First-principles data

[r2SCAN+rVV10 shifted to the HSE06 gap] CsRbH2 (P4/mmm): ordinary refractive index at 589 nm = 1.72, refractive index along the c axis at 589 nm = 1.71
[r2SCAN+rVV10 shifted to the HSE06 gap] NH4SnBr3 (R3): ordinary refractive index at 589 nm = 2.26, refractive index along the c axis at 589 nm = 2.38
[r2SCAN shifted to the HSE06 gap] TlBe2(BO3)F2 (#155): ordinary refractive index at 589 nm = 1.68, refractive index along the c axis at 589 nm = 1.65
[r2SCAN+rVV10 shifted to the HSE06 gap] C6O10N10F2 (P21/c): principal refractive index at 589 nm (axis inclined 49° to c) = 1.70, refractive index n along [010] at λ = 589 nm = 1.76, 589 nm refractive index along an indicatrix axis inclined at 21° to a = 1.91